We ran r2SCAN meta-GGA on C1 Ga1 Yb3 (Pm-3m) and found that its density is 8.95 g/cm³. We ran optB86b-vdW on Ge3 Se4 (R-3m) and found that its density is 5.68 g/cm³, its energy above competing phases is 14 meV/atom and its states at Fermi level is 0.49 per eV per atom. We ran GGA-PBEsol on Cu1 Ir3 Mn4 Rh4 Si4 (P-43m) and found that its density of states within about 0.4 eV of the Fermi level is 0.521 states/eV per atom, its spin polarisation near the Fermi level is 0.29 % and its largest spin moment on one atom is 3.528 μB. When tungsten tetrachloride oxide (WOCl4) (I4) is calculated with r2SCAN+rVV10 (remark: without LO-TO splitting), the highest zone-center phonon frequency is 821 cm⁻¹. When Rb2TcI2Br4 (C2/m) is calculated with HSE06 hybrid DFT, the calculated least direct gap is 2.31 eV. When Ag1 Pt3 (P4/mmm) is calculated with r2SCAN meta-GGA, the formation energy is 0.01 eV per atom. We ran r2SCAN+rVV10 on C13H14Cl2SiZr (P-1) and found that its mean Bader charge (Zr) is 2.18 e, its mean Bader charge (Si) is 2.89 e, its mean Bader charge (C) is -0.36 e, its mean Bader charge (H) is 0.07 e and its mean Bader charge (Cl) is -0.68 e. When 3C-SiC (110) with a NbPtSi overlayer is calculated with r2SCAN with HSE06 band edges (remark: this method failed its lab check), the electron barrier is 1.01 eV and the hole barrier is 1.22 eV. We ran r2SCAN meta-GGA on Sc2AuAl (Amm2) and found that its magnetisation is 0.038 T and its spin polarisation at Fermi level is 2 %. We ran r2SCAN+rVV10 on C9H20Br4ClN (I-4) and found that its energy above hull is 121 meV/atom, its cohesive energy is 3.83 eV/atom and its density is 2.17 g/cm³. When Mo1 Ni1 (P4/nmm) is calculated with r2SCAN+rVV10, the formation energy is 0.12 eV per atom. We ran r2SCAN+U+rVV10 on Fe1 I4 Zn1 (I-4) and found that its nearest neighbours (Zn–I) is 2.62 Å and its nearest neighbours (Fe–I) is 2.66 Å.